First-principles data

## Li2O [Fm-3m], +1% uniaxial strain along [001], other dimensions held
WC results
energy difference ΔE with respect to the unstrained lattice: 0.455 meV per atom
applied uniaxial stress (σ > 0 for tension): 1.985 GPa

## BaSiF6(11-20) (R-3m) grown on CaMg2Sb2(0001) (P-3m1)
r2SCAN+rVV10 results
W_sep: 0.46 J/m^2
shortest distance across the interface: 2.04 Å
interface dipole Δ: -0.76 eV

## K2Fe2O(BO3)2 [P321]
hybrid DFT (HSE06) results
computed electronic band gap: 4.5 eV

## Th3P4-type Zr3N4
DFT (r2SCAN) results
E_form: -1.7 eV per atom

## NdRe2Ge2 [C2/m]
DFT-PBEsol results
line resistivity at 8 nm linewidth and 300 K (square cross-section): 77.1 μΩ cm

## LaNiRhSi2 [P4/nmm]
DFT (r2SCAN) results
ρλ along the worst axis: 64.6 ×10⁻¹⁶ Ω m²

## SrAuSbTe3 [P21/m]
r2SCAN+rVV10 results
Sb NQCC (absolute value): 86.6 MHz
position of the highest-frequency peak in the antimony NQR spectrum: 25.9 MHz

## KNdTi2O6 [Fm-3m], (110) surface
r2SCAN+rVV10 results
remark: may be polar
surface energy γ: 3.6 J/m^2

## CuMgGe2O6 [C2/c]
DFT (r2SCAN) results
remark: elastically unstable
second-order elastic constant C11: 200 GPa
second-order elastic constant C12: 74.6 GPa
second-order elastic constant C13: 82.3 GPa
second-order elastic constant C22: 167 GPa
second-order elastic constant C23: 95.1 GPa
second-order elastic constant C33: 257 GPa

## K2SnTe3O12 [R-3m]
hybrid DFT (HSE06) results
computed direct band gap: 3.08 eV
computed SOC-corrected band gap: 2.88 eV
computed SOC-corrected minimum direct gap: 3.09 eV

## Ba2FeSnO6 [Fm-3m]
DFT (r2SCAN) results
Curie point Tc: 333 K
molecular-field ordering temperature: 441 K
paramagnetic Curie–Weiss temperature: 441 K
magnon bandwidth W: 85 meV

## SrNiAuZn2 [Cmcm]
r2SCAN+rVV10 results
average volume per atom: 19 Å³/atom

## Sc6SbSe5 [C2/m], S substituting for Se (site 1 of 3), 1 in 20
DFT (r2SCAN) results
electronic density of states near the Fermi level (within about 0.4 eV): 0.534 states/eV per atom

## MnHfF6 [C2/m]
r2SCAN+U+rVV10 results
energy above the ground-state hull: 86 meV per atom
ρ: 5.28 g/cm3
formation energy per atom including spin-orbit coupling: -3.576 eV per atom
lab value: MnHfF6 (Fm-3m): density = 4.25 g/cm³ (X-ray density, X-ray powder diffraction)

## alpha-Na2PtO3 [C2/c]
DFT (r2SCAN) results
E_form: -1.3 eV per atom

## WRu3Si2 [P4/mmm]
DFT-PBEsol results
product of resistivity and electron mean free path in the ab plane: 8.522 10⁻¹⁶ Ω m²
ρ0λ along c: 26.49 10⁻¹⁶ Ω m²
polycrystalline Poisson's ratio ν (Hill average): 0.297
speed of sound (longitudinal, polycrystalline): 6.498 km s⁻¹
transverse sound velocity vt of the polycrystalline aggregate: 3.491 km s⁻¹
elastic-constant Debye temperature TD: 493.6 K

## Ba2HfTiS6 [R-3m]
DFT (r2SCAN) results
hafnium electric field gradient (Vzz): -5.92 ×10²¹ V/m²
Hf quadrupolar asymmetry parameter ηQ: 0.00
Hf NQCC (absolute value): 483 MHz
position of the highest-frequency peak in the hafnium NQR spectrum: 103 MHz

## VRh3Ga2 [P4/mmm]
DFT (r2SCAN) results
highest spin moment in any atom-centred sphere: 1.08 μ_B

## LiSr2TcO6 [P21/c]
hybrid DFT (HSE06) results
computed direct band gap: 2.31 eV
computed SOC-corrected band gap: 2.31 eV

## Y2Ru2Sn2C [C2/m]
DFT (r2SCAN) results
interband part of Im ε(ω) at a photon energy of 3 eV: 12
interband part of Im ε(ω) at a photon energy of 5 eV: 8.2

## Sr2C3 [Fdd2], electron carriers
r2SCAN + spin-orbit coupling results
remark: The undoped crystal's own electrons and holes change the coefficient by 10 μV/K or more up to 10¹⁸ per cm³ at 900 K, and the second set's often at heavier doping and lower temperature too. Those values hang on the gap, and on giving electrons and holes the same relaxation time. r2SCAN usually makes a gap too narrow. HSE06 gives these bands a gap of 1.70 eV
S at carrier concentration 1e+18 cm⁻³ and T = 900 K: -739 μV/K
S at carrier concentration 1e+19 cm⁻³ and T = 900 K: -557 μV/K
S at carrier concentration 1e+20 cm⁻³ and T = 900 K: -359 μV/K
S at carrier concentration 1e+21 cm⁻³ and T = 900 K: -163 μV/K

## Ti5NbRu4 [P4/mmm]
DFT (r2SCAN) results
CIELAB lightness L*: 81
a* value: 0.00
colour coordinate b*: 0.00
CIELAB chroma C*: 0.00

## Pd4SbAs [Cmc21]
DFT (r2SCAN) results
occupation n_4d per Pd atom: 9.3
centroid of the occupied Pd 4d PDOS (EF = 0): -3.14 eV
occupation n_5s per Sb atom: 1.5
centroid of the occupied Sb 5s PDOS (EF = 0): -10.44 eV
occupation n_5p per Sb atom: 3.2
centroid of the occupied Sb 5p PDOS (EF = 0): -4.65 eV

## Tl2RuBr2Cl4 [C2/m]
r2SCAN+rVV10 results
energy above the ground-state hull: 0.0 meV per atom
cohesive energy: 3.12 eV per atom
ρ: 5.64 g/cm3
formation energy per atom including spin-orbit coupling: -0.898 eV per atom

## Ta2CrRu5B2 [P4/mbm]
DFT (r2SCAN) results
average volume per atom: 13 Å³/atom

## BaSrS2O6 [R-3]
hybrid DFT (HSE06) results
average volume per atom: 17 Å³/atom

## tetragonal Ruddlesden-Popper Sr3Hf2O7
DFT (r2SCAN) results
G: 86 GPa
modulus of elasticity in tension: 216 GPa

## V2RhGa [P4/mmm]
r2SCAN + spin-orbit coupling results
m_orb(V) for M ∥ c: -0.017 μ_B
orbital moment per V atom (M ∥ a): -0.017 μ_B

## Ba3AsOCl [P21/m]
r2SCAN + spin-orbit coupling results
spin-orbit-induced spin splitting in the valence band: 0.00 meV
spin-splitting parameter α of the valence band: 0.00 eV Å
conduction-band spin splitting: 0.00 meV
spin-splitting parameter α of the conduction band: 0.00 eV Å

## MgTiPd6 [P4/mmm]
DFT (r2SCAN) results
unscreened plasma frequency: 4.44 eV
vF,rms: 3.83 ×10⁵ m/s
product of resistivity and mean free path: 11.2 ×10⁻¹⁶ Ω m²
lowest Drude plasma frequency: 3.59 eV
largest principal plasma frequency: 4.82 eV
product of resistivity and electron mean free path along the most favourable axis: 10.2 ×10⁻¹⁶ Ω m²

## 2H-NbS2 [P63/mmc], +3% uniaxial strain along [11-20], other dimensions held
rVV10 results
electronic density of states near the Fermi level (within about 0.2 eV): 1.013 states/eV per atom
energy difference ΔE with respect to the unstrained lattice: 9.014 meV per atom
applied uniaxial stress (σ > 0 for tension): 4.623 GPa

## Na3SbO4 [P2/c]
DFT-PBEsol results
net magnetic moment μ: 0.0 μB/atom